We ran DFT (r2SCAN) on Ca₂AlGe₂ in P4/mbm and found that its conventional cell volume (10 atoms) is 223.1 Å³.